DFT results

Within GGA-PBE, LaMn4Cu (space group Amm2, No. 38) is found to have a volume of the unit cell (36 atoms) of 610.2 Å³ and a volume per atom of 16.95 Å³.
CaPdRuGe2 (space group I-4m2) was studied in HISS, where its volume of the unit cell equals 179.1 Å³, its number of formula units Z equals 2 and its volume per atom equals 17.91 Å³.